DFT results

Formula & Space group & Case & Method & Remark & Result \\
\hline
NbCo4B2 & Cmmm & - & r2SCAN & - & elastic constant C44 174 GPa; elastic constant C55 215 GPa; elastic constant C66 184 GPa \\
Zn5Ga12O2N14 & Imm2 & - & HSEsol & - & density 5.43 g cm⁻³; formation energy with respect to competing phases 89 meV atom⁻¹ \\
In4Se3S2 & C2/m & - & r2SCAN+rVV10 & - & axial strain εa (%) at a volume strain of 1% 0.43; axial strain εb (%) at a volume strain of 1% 0.19; % change in c per 1% change in cell volume 0.43 \\
Ti4PdPtNi2Si4 & Pm & lattice fixed to that of Hf4PdPtNi2Si4 & PBEsol & - & electron effective mass m* 1.34 m₀ \\
YbCuW2O8 & P2/c & at 300 K & r2SCAN & - & κL,a 2.6 W m-1 K-1; phonon thermal conductivity along b 1.0 W m-1 K-1; c-axis lattice thermal conductivity 1.8 W m-1 K-1 \\
lacroixite (NaAl(PO4)F) & - & n-type conduction & r2SCAN + SOC & - & S (300 K, doping 1e+18 cm⁻³) -399 μV/K; S (300 K, doping 1e+19 cm⁻³) -209 μV/K; S (300 K, doping 1e+20 cm⁻³) -66 μV/K \\
CoMnB2O5 & P-1 & - & r2SCAN+U & - & energy above the convex hull 15 meV atom⁻¹; density 3.94 g cm⁻³ \\
FeSnAl & I4mm & - & LDA & - & density of states within about 0.2 eV of the Fermi energy 0.401 states/eV per atom; Fermi velocity averaged over the Fermi surface 3.445 10⁵ m/s; spin polarisation near the Fermi level -2.70 %; highest spin moment of any atom 1.053 Bohr magnetons \\
PtAg & P-6m2 & - & r2SCAN & - & density 15.66 g cm⁻³; formation energy with respect to competing phases 11 meV atom⁻¹; crystal binding energy relative to isolated atoms 4.35 eV atom⁻¹; DOS at EF 0.39 per eV per atom \\
HfTe5 & Cmcm & holes & HSE06 + SOC & - & S (900 K, doping 1e+18 cm⁻³) -63 μV/K; S (900 K, doping 1e+19 cm⁻³) -37 μV/K; S (900 K, doping 1e+20 cm⁻³) 113 μV/K \\
CdZnSnO4 & P2/m & - & HLE16 & - & photon energy at which the absorption coefficient reaches 10 μm⁻¹ 3.467 eV; reflectivity at 589 nm 11.77 %; refractive index n (λ = 589 nm) 2.045; 589 nm extinction coefficient 0.002; refractive index n (λ = 193 nm) 2.009; 193 nm extinction coefficient 0.552 \\
Ir2ZrSn & P63/mmc & - & r2SCAN & - & reflectance dip wavelength 700 nm; reflectance at the dip minimum 42 % \\
FeAuF6 & R-3 & +1.6% equibiaxial strain in (10-10) & r2SCAN & - & net magnetic moment μ 0.38 μ_B/atom \\
RaSr2Cd6As6 & P-31m & - & PET-MAD-S 1.6 (machine-learned potential) & - & E_form -0.74 eV atom⁻¹ \\
LaAgGa & C2/m & - & r2SCAN & - & ε′(633 nm) -1.9; dielectric loss factor ε″ at 633 nm wavelength 20 \\
Fr2NaInAs2 & Ibam & - & r2SCAN+rVV10 & - & In 5s PDOS per atom integrated over occupied states 1.1; DOS-weighted average of E − E_VBM over occupied In 5s states -5.33 eV; In 5p PDOS per atom integrated over occupied states 1.8; As 4s PDOS per atom integrated over occupied states 1.7; DOS-weighted average of E − E_VBM over occupied As 4s states -9.53 eV; As 4p PDOS per atom integrated over occupied states 4.3 \\
Y2In & Pnma & - & r2SCAN & - & N_4d(EF) of Y in states/(eV·Y atom) 0.88; N_5s(EF) of In in states/(eV·In atom) 0.015; N_5p(EF) of In in states/(eV·In atom) 0.28 \\
TaVO4 & I4_1md & start: r²SCAN & spin-polarised G0W0 from r2SCAN (with r2SCAN+U's spin-orbit coupling added) & - & CBM spin splitting (G0W0+SOC, r²SCAN starting point) 0.61 eV; spin-orbit-corrected offset of the lowest empty d level above EC in single-shot GW starting from r2SCAN 0.00 eV \\
C5H5CuN3O6 & C2/c & - & r2SCAN+rVV10 & - & Vzz at the Cu nucleus -14.0 ×10²¹ V/m²; EFG asymmetry (Cu) 0.39; Cu quadrupolar coupling constant CQ (absolute value) 74.7 MHz; highest pure quadrupole resonance frequency of copper 38.3 MHz \\
CsKNbVN4 & Pmm2 & 2 + 2 superlattice & HSE06 & - & E_form -0.84 eV atom⁻¹ \\
dysprosium antimonide & Pm-3m & - & r2SCAN+rVV10 & - & R(450 nm) 43 %; R(550 nm) 39 %; R(633 nm) 27 %; R(650 nm) 26 % \\
RhInBi & F-43m & (110) surface, 6.8 Å film & LDA & - & density of states within about 0.2 eV of the Fermi energy 0.658 states/eV per atom \\
Mg5Rh6Ge & Immm & - & r2SCAN & - & bulk modulus 141 GPa \\
hafnium silicon selenide & P4/nmm & - & r2SCAN + SOC & The undoped crystal's own electrons and holes change the coefficient by 10 μV/K or more up to 10²¹ per cm³ at 300 K, up to 10²¹ at 600 K and up to 10²¹ at 900 K, and the second set's often at heavier doping and lower temperature too. Those values, of which some even have their sign reversed, hang on the overlap, and on giving electrons and holes the same relaxation time. r2SCAN can close a real gap. HSE06 gives these bands no gap & intrinsic Seebeck coefficient at 300 K -4 μV/K; intrinsic Seebeck coefficient at 600 K -5 μV/K; intrinsic Seebeck coefficient at 900 K -2 μV/K \\
Ce3YS4 & Pm-3m & - & r2SCAN & - & Ce–S nearest-neighbor distance 2.87 Å; Y–S nearest-neighbor distance 2.87 Å \\
CaCuSb & P6_3/mmc & antisite Cu on the Ca sublattice, in the growth limit that most favours this defect & r2SCAN with HSE06 band edges & - & formation energy ΔEf with the Fermi level at the center of the bandgap 0.69 eV \\
Y6C2PTe3 & C2/m & - & r2SCAN & - & DOS at the Fermi level (SOC included) 0.24 per eV per atom \\
SrSc2S4 & Pnma & interstitial Sc, in the growth that favours it most & r2SCAN with HSE06 band edges & further charges may be stable & defect formation energy at the valence band maximum (q = +3) -2.03 eV; defect formation energy at the valence band maximum (q = +2) -0.58 eV; defect formation energy at the valence band maximum (q = +1) 1.49 eV \\
LaPdxNi1−xGe2 (x = 0.5) & Cmcm & random mixed crystal & r2SCAN & - & mixing energy per atom (ΔE_mix) 0.0 meV atom⁻¹; regular-solution interaction parameter 0.000 eV per shared site; density 7.52 g cm⁻³; volume in excess of the Vegard's law prediction 0.0 % \\
HfCo2Sn & P42/mmc & - & PBEsol+DMFT & - & maximum PM-phase persistent d-shell moment 0.364 Bohr magnetons; instantaneous d-shell moment (maximum over sites) 1.421 Bohr magnetons; ratio of the quasiparticle effective mass to the band mass 1.558 \\
BiTeS & C2/m & - & r2SCAN+rVV10 & has imaginary modes & min. phonon freq. (imag. as negative) -18 cm⁻¹ \\
Pd3Ga7 & Im-3m & - & r2SCAN & - & bulk modulus 108 GPa \\